* C$_4$H$_5$CuN$_2$S$_3$ (P2$_1$/c, no. 14): HSE computed band gap energy E$_g$ of the free-standing monolayer 2.94 eV
* AlTe (C2/m, no. 12): HSE computed band gap energy E$_g$ of the free-standing monolayer 2.51 eV
* MoTeS (R3m): r2SCAN+rVV10 computed band gap energy E$_g$ of the free-standing monolayer 1.09 eV, computed minimum direct band gap of the monolayer 1.50 eV
* Zr$_3$TiSe$_8$ (R-3m, no. 166): HSE computed band gap energy E$_g$ of the free-standing monolayer 0.81 eV